Calculated properties

r²SCAN+rVV10 gives Ag3VS4 in Pmc21 a unit cell volume of 694.4 Å³ and a number of atoms in the cell of 32.
r²SCAN gives orthorhombic GaNH2I2 in P2_12_12_1, orthorhombic a unit cell volume of 617.3 Å³ and a number of formula units Z of 4.
r²SCAN predicts that orthorhombic BeCoB in Fmmm, orthorhombic has a unit cell volume of 186.2 Å³ and a number of formula units Z of 8.
BEEF-vdW gives tetragonal CoZrGe in P4/nmm, tetragonal a unit cell volume of 95.44 Å³ and a number of formula units Z of 2.
HSE gives orthorhombic Al6Cu2CaSr in Amm2, orthorhombic a unit cell volume (20 atoms) of 396.4 Å³.
optB88-vdW gives Pb2I3Br in P-3m1 a unit cell volume (6 atoms) of 219.4 Å³.
r²SCAN predicts that tetragonal Ir2SmGe2 in P4/nmm, tetragonal has a unit cell volume of 180.5 Å³ and a number of formula units Z of 2.
GGA-PBEsol predicts that tetragonal Zn2Mg5O7 in I4/mmm, tetragonal has a unit cell volume of 264.9 Å³, a number of atoms in the cell of 28 and a volume per atom of 9.462 Å³.
r²SCAN predicts that monoclinic WCu8Ag4P3S16 in Cm, monoclinic has a unit cell volume (64 atoms) of 1202 Å³.
SevenNet-0 (machine-learned potential) predicts that tetragonal HfCo2Si2 in I4/mmm, tetragonal has a unit cell volume of 133.8 Å³ and a number of atoms in the cell of 10.
GGA-PBEsol gives Hf3TaPd2 in P4mm a unit cell volume of 110.6 Å³ and a number of formula units Z of 1.
HSE gives Zr6CrSb2 in P-62m a unit cell volume (9 atoms) of 191.9 Å³.
GFN1-xTB (tight binding) predicts that Al4PAs2Sb in Pmm2 has a unit cell volume (8 atoms) of 178.1 Å³.
HSE12s predicts that ZrCoSi in P4/nmm has a unit cell volume of 88.22 Å³ and a number of atoms in the cell of 6.
rVV10 gives trigonal dicerium trioxide in P-3m1, trigonal a unit cell volume (5 atoms) of 78.85 Å³ and a volume per atom of 15.77 Å³.
B3LYP predicts that ScAu in Pm-3m has a unit cell volume of 40.38 Å³ and a number of atoms in the cell of 2.
DFT-LDA predicts that tetragonal YNbO4 in I41/a has a unit cell volume (24 atoms) of 282.3 Å³.
DFT-LDA predicts that cubic LiNb in Pm-3m, cubic has a unit cell volume of 28.89 Å³ and a number of atoms in the cell of 2.
r²SCAN gives orthorhombic Ag2Rh2La3Ge4 in Immm, orthorhombic a unit cell volume (Z = 2) of 474.1 Å³ and a volume per atom of 21.55 Å³.
r²SCAN+SOC predicts that hexagonal yttrium monocarbide in P6_3/mmc, hexagonal has a unit cell volume of 66.85 Å³, a number of formula units Z of 2 and a volume per atom of 16.71 Å³.
vdW-DF-cx gives cubic LaLi3 in Fm-3m, cubic a unit cell volume (16 atoms) of 416.8 Å³ and a volume per atom of 26.05 Å³.
r²SCAN+rVV10 predicts that CsNbCl3 in P-6m2 has a unit cell volume of 272.1 Å³ and a number of formula units Z of 2.
AM05 gives CsNa2Au3Bi2 in R-3m a unit cell volume (hexagonal axes, Z = 3) of 692.8 Å³.
PET-OMat-S+D3(BJ) (machine-learned potential) predicts that gamma-indium(II) selenide in R3m, rhombohedral has a unit cell volume (hexagonal axes, 12 atoms) of 351.5 Å³ and a volume per atom of 29.29 Å³.
SevenNet-0 (machine-learned potential) predicts that Ba2Pb4HfO8 in I4/mmm has a unit cell volume of 587.8 Å³ and a number of formula units Z of 2.
GGA-PBE gives tetragonal Ti2HfBa3O9 in P4mm, tetragonal a unit cell volume (Z = 1) of 206.8 Å³.
DFT-LDA predicts that cubic SnPtAgLi in F-43m, cubic has a unit cell volume of 253.8 Å³, a number of formula units Z of 4 and a volume per atom of 15.86 Å³.
GGA-PBEsol predicts that tetragonal GaAlS2Te in P4_3, tetragonal has a unit cell volume of 500.7 Å³, a number of atoms in the cell of 20 and a volume per atom of 25.04 Å³.
r²SCAN gives tetragonal Be2OS in I-42d, tetragonal a unit cell volume of 163.4 Å³ and a number of formula units Z of 4.
GGA-PBEsol gives tetragonal V3Nb3C5N in P4/mmm, tetragonal a unit cell volume of 119.6 Å³ and a number of formula units Z of 1.
GGA-PBEsol gives orthorhombic AuPdGe2 in Pmn2_1, orthorhombic a unit cell volume of 138.2 Å³ and a number of atoms in the cell of 8.
HSE gives tetragonal GaAsS4 in I-4, tetragonal a unit cell volume of 297.4 Å³ and a number of formula units Z of 2.